Computed values

Within MACE-MPA-0 (machine-learned potential), Sr2AuAsO6 (space group C2/m) is found to have a cell volume per atom of 14 A^3/atom.
Mg3Cr3O8 (space group R-3m, #166) was studied in r²SCAN+U, where its E_form equals -2.6 eV/atom.
C16H4Br4N4 (space group P-1, #2) (+2.4% biaxial strain in the (100) plane) was studied in HSE06+D3, where its calculated electronic band gap equals 2.4 eV.
ThMnSiH (space group P4/nmm) was studied in r2SCAN, where its volumetric mass density equals 8.26 g/cc, its energy above the lowest-energy combination of other phases equals -19 meV per atom, its crystal binding energy relative to isolated atoms equals 4.67 eV/atom and its DOS at EF equals 0.27 per eV per atom.
Within r²SCAN+rVV10, Cr2SiO4 (chromium(II) orthosilicate) (space group Fddd, #70) (remark: in its own antiferromagnetic order) is found to have a net magnetic moment μ of 0.0 Bohr magnetons per atom.
Within r2SCAN, Rb2PbAs2O7 (space group C2/c, #15) is found to have a number of electrons in occupied 4s states per As atom of 0.5, a centroid of the occupied As 4s PDOS (E_VBM = 0) of -8.64 eV, a number of electrons in occupied 4p states per As atom of 1.2, a centroid of the occupied As 4p PDOS (E_VBM = 0) of -4.76 eV, a number of electrons in occupied 2p states per O atom of 5.0 and a centroid of the occupied O 2p PDOS (E_VBM = 0) of -2.53 eV.
Within r2SCAN, BaCu2GeS4 (space group P3121) is found to have an energy above the hull (EAH) of 0.0 meV per atom, a crystal binding energy relative to isolated atoms of 4.16 eV/atom and a volumetric mass density of 4.47 g/cc. Experimentally, BaCu2GeS4 (trigonal) has a density of 4.432 g/cm³ (single crystal, calculated from X-ray cell).
Within RPA@r²SCAN, HfAgSi (space group P-6m2, #187) is found to have an E_form of -0.2 eV/atom.
In2USnSe4 (space group P2/m, #10) was studied in r²SCAN+rVV10, where its cell volume per atom equals 29 A^3/atom.
Within PBEsol+SOC, BaLa2Te3 (space group P-3m1, #164) is found to have an energy of the highest-frequency phonon mode of 19 meV.
Ni7Al3 (space group C2/m, #12) was studied in r2SCAN, where its net magnetic moment μ equals 0.0 Bohr magnetons per atom.
Conduction electrons in CaMgGe (space group P-62m, #189) was studied in r²SCAN+SOC (remark: The undoped crystal's own electrons and holes change the coefficient by 10 μV/K or more up to 10¹⁸ per cm³ at 300 K, up to 10¹⁹ at 600 K and up to 10¹⁹ at 900 K, and the second set's often at heavier doping and lower temperature too. Those values hang on the gap, and on giving electrons and holes the same relaxation time. r2SCAN usually makes a gap too narrow. HSE06 gives these bands a gap of 0.24 eV), where its Seebeck coefficient (1e+18 cm⁻³ doping, 600 K) equals -81 μV K⁻¹, its Seebeck coefficient (1e+19 cm⁻³ doping, 600 K) equals -175 μV K⁻¹, its Seebeck coefficient (1e+20 cm⁻³ doping, 600 K) equals -143 μV K⁻¹ and its Seebeck coefficient (1e+21 cm⁻³ doping, 600 K) equals -93 μV K⁻¹.
NbZr4Zn3 (space group P4/mmm, #123) was studied in LDA (remark: doubtful: it includes the strain energy of another functional's geometry), where its E_form equals -0.2 eV/atom.
Within r²SCAN+SOC, electrons in TiGeO4 (space group P21/c) is found to have a Seebeck coefficient (1e+18 cm⁻³ doping, 300 K) of -550 μV K⁻¹, a Seebeck coefficient (1e+19 cm⁻³ doping, 300 K) of -354 μV K⁻¹, a Seebeck coefficient (1e+20 cm⁻³ doping, 300 K) of -172 μV K⁻¹ and a Seebeck coefficient (1e+21 cm⁻³ doping, 300 K) of -63 μV K⁻¹.
Within r2SCAN, SrCa2CuF8 (space group P-1, #2) (at 300 K) is found to have a third-order force as a percentage of the second-order force for classical thermal displacements of 20, a four-phonon scattering as a percentage of all scattering of heat-carrying phonons of 16 and a coherence contribution to lattice thermal conductivity in percent of 30.
Within r²SCAN+U+rVV10, NaNiAsO4 (space group R-3) is found to have an E_form of -1.6 eV/atom.